Calculated properties

[r2SCAN+rVV10] SrPaUS6 (P-31c): electron mass m* in the basal (ab) plane = 14 m0, m_e* along c = 15 m0
[r2SCAN meta-GGA] Li₄O₆PbTi (C2): effective electron mass in the b direction = 0.68 m0, electron effective mass in a direction tilted 5 degrees from the a axis = 0.74 m0, electron effective mass along a direction 5° from the reciprocal axis c* = 15 m0
[r2SCAN meta-GGA] BiCuPtSe₃ (P2₁2₁2₁): effective electron mass in the b direction = 0.27 m0, electron effective mass along [100] = 0.44 m0, m_e* along c = 0.47 m0
[r2SCAN meta-GGA] ClO₃Tl (R3m): electron mass m* in the basal (ab) plane = 0.61 m0, m_e* along c = 0.84 m0
[r2SCAN+rVV10] Ag₂I₆Tc (R3̄): electron mass m* in the basal (ab) plane = 1.7 m0, m_e* along c = 3.2 m0
[r2SCAN+rVV10] NH4CsI2 (I41/amd): electron mass m* in the basal (ab) plane = 0.36 m0, m_e* along c = 0.35 m0
[r2SCAN+rVV10] C₁₆H₁₆CuN₄O₈ (P1̄): m_e* along c = 22 m0
[r2SCAN+rVV10] Cl₅CsRb₂Zn (I4/mcm): electron mass m* in the basal (ab) plane = 0.49 m0, m_e* along c = 0.44 m0
[r2SCAN+U+rVV10] CsKVCl6 (Cm): effective electron mass in the b direction = 1.6 m0, m_e* along c = 6.7 m0, electron effective mass along [100] = 18 m0
[r2SCAN meta-GGA] K₄La₃O₈Pu (R3̄m): electron mass m* in the basal (ab) plane = 5.9 m0, m_e* along c = 29 m0
[r2SCAN+rVV10] HfMnNa₂Te₄ (P2/m): effective electron mass in the b direction = 0.16 m0, [101]-direction electron mass = 0.86 m0, effective mass of electrons at an angle of 3° to [101̄] = 34 m0
[r2SCAN meta-GGA] TlUOsO6 (Imma): m_e* along c = 2.9 m0, electron effective mass along [100] = 5.0 m0, effective electron mass in the b direction = 5.0 m0
[r2SCAN+rVV10] Al₂As₆Sr₅ (Pbam): effective electron mass in the b direction = 0.27 m0, m_e* along c = 0.29 m0, electron effective mass along [100] = 1.1 m0
[r2SCAN meta-GGA] perovskite O₃RhSc: effective electron mass in the b direction = 1.5 m0, m_e* along c = 2.1 m0, electron effective mass along [100] = 9.4 m0
[r2SCAN+rVV10] NpPt₃Rb₂S₆ (Fmmm): electron effective mass along [100] = 4.6 m0, m_e* along c = 18 m0
[r2SCAN+U] Mn6O5F7 (P1): [11̄0]-direction electron mass = 2.4 m0, effective mass of electrons at an angle of 12° to [110] = 9.2 m0
[r2SCAN+U] 2H-CsF₃Ni: electron mass m* in the basal (ab) plane = 42 m0, m_e* along c = 20 m0
[r2SCAN meta-GGA] RbScO2 (P63/mmc): electron mass m* in the basal (ab) plane = 0.65 m0, m_e* along c = 0.78 m0
[r2SCAN meta-GGA] Gd₄O₉Sr₃ (R3): electron mass m* in the basal (ab) plane = 0.67 m0, m_e* along c = 0.63 m0
[r2SCAN+rVV10] InTaOBr2Cl2 (C2): m_e* along c = 0.42 m0, effective electron mass in the b direction = 0.85 m0
[r2SCAN+U] BaF₆NiSr (P3̄1c): electron mass m* in the basal (ab) plane = 35 m0, m_e* along c = 24 m0
[r2SCAN+rVV10] InLaSe₃Zn (Pnma): effective electron mass in the b direction = 0.29 m0, m_e* along c = 1.4 m0, electron effective mass along [100] = 1.5 m0
[r2SCAN meta-GGA] AlO₄Ta (I4₁/a): electron mass m* in the basal (ab) plane = 4.8 m0, m_e* along c = 1.3 m0
[r2SCAN+rVV10] Br₈Pb₂SnSr (P2/m): effective electron mass in the b direction = 0.35 m0, electron effective mass in a direction tilted 8 degrees from the c axis = 0.83 m0, effective mass of conduction electrons along a direction inclined 8° to the reciprocal lattice vector a* = 3.1 m0
[r2SCAN+U] Mn₅O₈Sn (P1): electron effective mass in a direction tilted 4 degrees from the a axis = 0.66 m0, effective mass of electrons at an angle of 12° to [011̄] = 0.82 m0, electron effective mass m* along a direction tilted 15° from the reciprocal axis b* = 0.96 m0
[r2SCAN+rVV10] C₅H₁₆ClN₂O₄PPd (P1̄): effective electron mass in the b direction = 2.0 m0, electron effective mass in a direction tilted 7 degrees from the a axis = 42 m0
[r2SCAN+rVV10] C4H4FN3O (P21/c): electron effective mass in a direction tilted 2 degrees from the a axis = 2.1 m0, effective electron mass in the b direction = 4.1 m0, electron effective mass along a direction 2° from the reciprocal axis c* = 13 m0
[r2SCAN+rVV10] AsBa (C2/m): effective mass of electrons at an angle of 17° to [101] = 0.48 m0, effective electron mass in the b direction = 0.74 m0, effective mass of electrons at an angle of 26° to [101̄] = 1.1 m0
[r2SCAN+rVV10] C₆H₆CdN₄ (P1̄): effective mass of electrons at an angle of 12° to [011] = 5.9 m0, effective mass of electrons at an angle of 24° to [011̄] = 8.8 m0, effective mass of conduction electrons along a direction inclined 18° to the reciprocal lattice vector a* = 15 m0
[r2SCAN meta-GGA] Mn4Te3Se (P-6m2): electron mass m* in the basal (ab) plane = 0.63 m0, m_e* along c = 4.8 m0
[r2SCAN meta-GGA] BaGa4O7 (C2/c): effective mass of electrons at an angle of 29° to [101] = 0.37 m0, electron mass transverse to that direction = 0.39 m0
[r2SCAN+rVV10] K2NaH2IO6·4H2O (P-1): effective mass of electrons at an angle of 12° to [011] = 0.76 m0, effective mass of conduction electrons along a direction inclined 15° to the reciprocal lattice vector a* = 0.88 m0, m_e* at 21° from b = 0.95 m0